First-principles data

r2SCAN run on Ta2VNb3C6 (space group C2/m) finished: unit-cell volume = 261.6 Å³, number of formula units Z = 2
r2SCAN run on magnesium sesquicarbide (Mg2C3) (space group #12) finished: unit-cell volume (10 atoms) = 108.4 Å³
r2SCAN run on orthorhombic dicalcium silicide finished: cell volume (Z = 4) = 330.5 Å³
PBEsol run on CdZn4S2Se3 (space group #160) finished: unit-cell volume (hexagonal axes, 30 atoms) = 666.1 Å³
r2SCAN run on magnesium nitride (Mg3N2) (space group #194) finished: volume of the unit cell = 124.6 Å³, number of atoms in the cell = 10
HISS run on Sc4CNS2 (space group #10) finished: unit-cell volume = 116.4 Å³, number of formula units Z = 1
PET-OMat-S (machine-learned potential) run on SrCaNi3 (space group #156) finished: unit cell volume = 117.1 Å³, number of atoms in the cell = 5
r2SCAN+D3(BJ)-ATM run on ScAlAs2S8 (space group #81) finished: unit cell volume = 297.3 Å³, number of formula units Z = 1, volume per atom = 24.78 Å³